DFT results

SrSnH6 (Fm-3m); hybrid DFT (HSE06); calculated band gap 2.6 eV
ordered Si2.5Sn1.5C (Cm), at 5 GPa; DFT (r2SCAN); volume 18 Å³/atom
ordered WReTe0.5S0.5Se3 (Pm); SCAN; density of states within about 0.4 eV of the Fermi level 0.359 states/eV per atom
ordered BeCd0.5Hg0.5S2 (I-4); hybrid DFT (HSE06); density 5.005 g/cm³; mean distance to the nearest neighbour 2.228 Å; lattice constant a 5.459 Å; lattice constant c 10.22 Å; mean distance from the S site to its 2 nearest neighbours 2.123 Å
Cu1 Ni2 Sn1 (Pmmn); PET-OMat-S (machine-learned potential) (remark: without LO-TO splitting); highest zone-center phonon frequency 242 cm-1
Ag1 Ga1 Y2 (Fm-3m); DFT (r2SCAN); volume 23 Å³/atom
orthorhombic Ga2Se3; the study of doping limits (r2SCAN+rVV10, against HSE06's band edges); p-type doping limit above the valence-band top -0.47 eV; n-type doping limit below the conduction-band bottom 0.07 eV
Sr2Ag2Al (C2/m); DFT (r2SCAN); permittivity at 633 nm (ε1) -8.7; permittivity at 633 nm (ε2) 12
Al2 Mn1 Te4 (Pnma); r2SCAN+rVV10; mean Bader charge (Mn) 1.03 e; mean Bader charge (Al) 1.96 e; mean Bader charge (Te) -1.23 e
Cd1 La1 Nb1 O6 Sr1 (P21); r2SCAN+U, scaled to measurement; energy of Mn²⁺'s emission from r2SCAN+U 1.80 eV
Zn0.4375Mg0.5625Se0.3125Te0.6875/InAs0.25P0.4375Sb0.3125 heterojunction, (110) orientation, at the in-plane lattice constant of GaSb; HSE06 with spin–orbit coupling (remark: this method failed a lab check: barrier for electrons); electron barrier from the first layer into the second -1.122 eV
Cs2GeSe4 (C2/m); r2SCAN+rVV10; elastic constant (C44) 4.4 GPa; elastic constant (C55) 9.9 GPa; elastic constant (C66) 5.3 GPa; elastic constant (C15) 3.9 GPa; elastic constant (C25) 0.9 GPa; elastic constant (C35) -1.8 GPa
M-fergusonite TmNbO4, at T = 600 K; DFT (r2SCAN); cubic forces at classical thermal displacements percent of harmonic 20; four phonon percent of heat carrying phonons scattering 14; tunnelling percent of conductivity 22
SiO2/Si(110):F_i, abrupt interface, impurity sheet density 0.8×10¹⁴ cm⁻²; DFT (r2SCAN) (remark: another sort of site lies lower; an idealized interface; this method failed its lab check); segregation energy (from the interior of Si) -1.33 eV; potential step from the dopant (rise of SiO2's bands against Si's) 0.13 eV
Ca1 O6 Pt3 (Cmmm); DFT (r2SCAN); electron mass (along c) 1.5 m_e; electron mass (along a) 2.1 m_e; electron mass (along b) 4.6 m_e
C1 Ga2 N1 Zr4 (P-3m1); DFT (r2SCAN); formation energy -1.1 eV/atom
Ti2AuAl (P4/mmm); DFT (r2SCAN); states at the Fermi level per eV per atom of its element (Ti 3d) 0.78; states at the Fermi level per eV per atom of its element (Au 5d) 0.11; states at the Fermi level per eV per atom of its element (Al 3p) 0.24
Au1 Ba2 Rh1 Sr6 (Fm-3m); DFT (r2SCAN); volume 47 Å³/atom
Mn1 O5 Se1 (C2/c); r2SCAN+U; electron mass (along b) 1.3 m_e; electron mass (normal to the bc plane) 1.3 m_e; electron mass (along c) 6.9 m_e
ordered Mg0.5Hg0.25Zn0.25S (R3m); HLE17; calculated band gap 2.0 eV
P-42m AgIn5Se8(001) on Fd-3m Si(100); r2SCAN+rVV10; shortest distance across 2.25 Å; interface dipole 0.542 eV
InGa5P4As2 (P3m1); hybrid DFT (HSE06); bulk modulus 78 GPa
Mg1 O8 P2 Sn1 Sr1 (P-1); DFT (r2SCAN); strongest infrared line 1113 cm-1; strongest infrared line's intensity 1039 km/mol; total infrared intensity 8497 km/mol; highest polar longitudinal frequency 1176 cm-1
Ag1 F6 Mn1 (P-1); hybrid DFT (HSE06); sizes of the largest moments within atomic spheres (Mn) 2.49 μB; sizes of the largest moments within atomic spheres (Ag) 0.66 μB
AgSnF5 (C2/c), holes; HSE06 with spin–orbit coupling (remark: The holes are so heavy that they may hop rather than move in bands, which the calculation assumes); Seebeck coefficient at 300 K (doping 1e+18 per cm³) 784 μV/K; Seebeck coefficient at 300 K (doping 1e+19 per cm³) 586 μV/K; Seebeck coefficient at 300 K (doping 1e+20 per cm³) 388 μV/K; Seebeck coefficient at 300 K (doping 1e+21 per cm³) 196 μV/K
Ge1 Se4 Zn2 (I-42m); hybrid DFT (HSE06); calculated band gap 2.5 eV
Mo(110) on CaTiO3(100) (orthorhombic perovskite structure); r2SCAN+rVV10 (remark: this method failed a lab check: a work of adhesion's change between two substrates); work of separation 2.03 J/m²; work of adhesion (at most twice the metal's surface energy) 2.03 J/m²; contact angle 113 degrees
P4/mmm FePd(001) on Fm-3m LaS(100); r2SCAN+rVV10; work of separation 2.10 J/m²; shortest distance across 2.68 Å; contact potential 2.71 eV
Ag2 O1 (Ibam); DFT (r2SCAN); distance to the next valence band 0.29 eV
Cu5 Mg6 Rh1 (Cmmm); DFT (r2SCAN); interband ε2 (3 eV) 6.9; interband ε2 (5 eV) 4.0
orthorhombic IrSi (010) on tetragonal AlInP2 (100) [zincblende (110)]; r2SCAN+rVV10; shortest distance across 2.28 Å; interface dipole 0.126 eV
Ga2 Ir2 Zn1 (P4/mbm); DFT (r2SCAN); states at Fermi level with spin-orbit coupling 0.28 per eV per atom